{"formula": "vertical WTeS/palladium disulfide heterostructure of monolayers", "xc": "r2SCAN+rVV10 with HSE06 band edges", "E_c(WTeS) - E_c(PdS2) [eV]": -0.381}
{"formula": "vertical yttrium oxyiodide/MoSTe heterostructure of monolayers", "xc": "r2SCAN+rVV10 with HSE06 band edges", "E_c(YOI) - E_c(MoSTe) [eV]": 0.824}
{"formula": "Mo0.25W0.75S2 on PtTeS", "xc": "r2SCAN+rVV10 with HSE06 band edges", "E_c(Mo0.25W0.75S2) - E_c(PtTeS) [eV]": 1.284}
{"formula": "vertical PtTeS/hafnium disulfide heterostructure of monolayers", "xc": "r2SCAN+rVV10 with HSE06 band edges", "E_c(PtTeS) - E_c(HfS2) [eV]": -0.388}
{"formula": "vertical magnesium chloride/MgPSe3 heterostructure of monolayers", "xc": "r2SCAN+rVV10 with HSE06 band edges", "E_c(MgCl2) - E_c(MgPSe3) [eV]": 1.76}
{"formula": "vertical tungsten ditelluride/BiITe heterostructure of monolayers", "xc": "r2SCAN+rVV10 with HSE06 band edges", "remark": "unreliable, as it has next to no gap", "E_c(WTe2) - E_c(BiITe) [eV]": 0.991}
{"formula": "vertical zirconium diselenide/indium monoselenide heterostructure of monolayers", "xc": "r2SCAN+rVV10 with HSE06 band edges", "E_c(ZrSe2) - E_c(InSe) [eV]": -0.827}
{"formula": "SnS on HgI2", "xc": "r2SCAN+rVV10 with HSE06 band edges", "E_c(SnS) - E_c(HgI2) [eV]": 0.868}
{"formula": "vertical magnesium thioaluminate/hafnium trisulfide heterostructure of monolayers", "xc": "r2SCAN+rVV10 with HSE06 band edges", "E_c(MgAl2S4) - E_c(HfS3) [eV]": 1.72}
{"formula": "vertical MoSeTe/ZrSeS heterostructure of monolayers", "xc": "r2SCAN+rVV10 with HSE06 band edges", "remark": "unreliable, as it has next to no gap", "E_c(MoSeTe) - E_c(ZrSeS) [eV]": 1.32}
{"formula": "vertical WSSe/zirconium disulfide heterostructure of monolayers", "xc": "r2SCAN+rVV10 with HSE06 band edges", "E_c(WSSe) - E_c(ZrS2) [eV]": 1.63}
{"formula": "PtSeS on SnS", "xc": "r2SCAN+rVV10 with HSE06 band edges", "E_c(PtSeS) - E_c(SnS) [eV]": -1.14}
{"formula": "vertical WSeTe/molybdenum ditelluride heterostructure of monolayers", "xc": "r2SCAN+rVV10 with HSE06 band edges", "E_c(WSeTe) - E_c(MoTe2) [eV]": 0.497}
{"formula": "vertical tungsten ditelluride/palladium disulfide heterostructure of monolayers", "xc": "r2SCAN+rVV10 with HSE06 band edges", "E_c(WTe2) - E_c(PdS2) [eV]": 0.347}
{"formula": "vertical WSSe/zirconium diselenide heterostructure of monolayers", "xc": "r2SCAN+rVV10 with HSE06 band edges", "E_c(WSSe) - E_c(ZrSe2) [eV]": 1.54}
{"formula": "vertical tungsten ditelluride/MoSi2N4 heterostructure of monolayers", "xc": "r2SCAN+rVV10 with HSE06 band edges", "E_c(WTe2) - E_c(MoSi2N4) [eV]": 0.051}